TiV2MoO10 (P2_1) by r2SCAN+U → modulus of rigidity (G) 31 GPa, E-modulus 75 GPa
Co3Ga2B2 (Cmmm) by r2SCAN → modulus of rigidity (G) 84 GPa, E-modulus 221 GPa
ScMg2In4 (Cmmm) by r2SCAN → modulus of rigidity (G) 26.7 GPa, E-modulus 68.5 GPa, Poisson ratio 0.28, theoretical density 5.38 g/cm³, K 52.1 GPa, universal elastic anisotropy index 0.38
Hf2CuZnGe2 (P42/mmc) by r2SCAN → modulus of rigidity (G) 78 GPa, E-modulus 197 GPa